According to PBEsol+DMFT, the (001) surface of TiCu4 (Pnma) (12.8 Å film) has an electronic heat capacity coefficient γ of 10.330 mJ/(mol K²).
According to r²SCAN, ScMn₆Sn₆ (P6/mmm) has an energy above hull of 3 meV/atom, a states at Fermi level of 0.54 per eV per atom, an unenhanced Sommerfeld coefficient of 16.6 mJ/(mol K²), a density of 7.41 g/cm³ and a formation energy with spin-orbit coupling of -0.152 eV/atom.
According to r²SCAN, La2NiPdCu (P21/m) has an energy above hull of 44 meV/atom, a cohesive energy of 4.54 eV/atom, a states at Fermi level of 0.68 per eV per atom, an unenhanced Sommerfeld coefficient of 8.05 mJ/(mol K²) and a density of 7.70 g/cm³.
At the PBEsol+DMFT level, CrAl2ScN (P4/mmm) (on the lattice of CrFe2ScN) shows an electronic heat capacity coefficient γ of 12.835 mJ/(mol K²).
At the r²SCAN level, Ti₈FeAu₃ (P4/mmm) shows an energy above hull of 75 meV/atom, a cohesive energy of 4.67 eV/atom, a states at Fermi level of 0.47 per eV per atom, an unenhanced Sommerfeld coefficient of 13.3 mJ/(mol K²), a density of 8.78 g/cm³ and a formation energy with spin-orbit coupling of -0.318 eV/atom.
At the PBEsol+DMFT level, Ta₃W₂Ru (P4/mmm) shows an electronic heat capacity coefficient γ of 7.458 mJ/(mol K²).
According to r²SCAN, Sc4Bi2O (I4/mmm) has an energy above hull of 104 meV/atom, a cohesive energy of 4.72 eV/atom, a states at Fermi level of 0.52 per eV per atom, an unenhanced Sommerfeld coefficient of 8.61 mJ/(mol K²), a density of 6.90 g/cm³ and a formation energy with spin-orbit coupling of -1.328 eV/atom.
At the PBEsol+DMFT level, a (001)-oriented surface of TiTaGe (I4/mmm) (7.1 Å thick film) shows an electronic heat capacity coefficient γ of 7.437 mJ/(mol K²).
At the PBEsol+DMFT level, CaCo₂SiSb (I4mm) (-2.4% equibiaxial strain in (001)) shows an electronic heat capacity coefficient γ of 7.880 mJ/(mol K²).
According to r2SCAN+rVV10, amorphous zinc indium oxide (Zn₀.₇₆In₀.₂₄O₁.₁₂) (remark: a learned potential made the glass) has a vibrational entropy at 300 K of 2.83 k_B per atom and a zero-point energy of 57.6 meV/atom.
According to r²SCAN, Sc₂RuIn (P4/mmm) has an energy above hull of 0.0 meV/atom, a cohesive energy of 4.84 eV/atom, a states at Fermi level of 0.31 per eV per atom, an unenhanced Sommerfeld coefficient of 2.88 mJ/(mol K²) and a density of 6.57 g/cm³.
According to PBEsol+DMFT at 600 K with a fixed double counting, Ti₅Mn₄ (P3̄1m) (double counting: fixed, bands: pbesol, kelvin: 600) has a magnetic ions' share of the states at the poorer edge of the gap by DMFT, taken as 0 if there is no gap or a wide band sets it of 0.00 % and an electronic heat capacity coefficient by DMFT of 54 mJ/(mol K²).
At the r2SCAN, quasi-harmonic to first order, at constant pressure, with the electrons' part, if any level, ZrSiS (P4/nmm) shows a heat capacity at constant pressure at 300 K by r2SCAN of 66.9 J/(mol K).
According to r²SCAN, PuAuAs2 (P4/nmm) has an energy above hull of 0.0 meV/atom, a cohesive energy of 3.84 eV/atom, a states at Fermi level of 0.30 per eV per atom, an unenhanced Sommerfeld coefficient of 2.88 mJ/(mol K²), a density of 11.93 g/cm³ and a formation energy with spin-orbit coupling of -0.736 eV/atom.
According to r2SCAN+rVV10, CuNb₂Se₆ (C2/m) has an energy above hull of 57 meV/atom, a cohesive energy of 4.47 eV/atom, a states at Fermi level of 0.43 per eV per atom, an unenhanced Sommerfeld coefficient of 9.09 mJ/(mol K²) and a density of 6.03 g/cm³.
At the a learned potential, harmonic, at constant volume, without any electrons' part, on a structure that the potential relaxed and DFT didn't level, BaZr4Te8 (R-3m) shows a harmonic heat capacity at 298 K by a learned potential of 315 J/(mol K).